Q: What does r2SCAN+U give for Cs3NiO2(O2)2 [P-1]?
A: The theoretical density is 4.00 g/cm³ and the decomposition energy (negative if stable) is 17 meV atom⁻¹.

Q: What does r2SCANh give for CaSnO3 [R-3]?
A: The net magnetization is 0.00 μB/atom.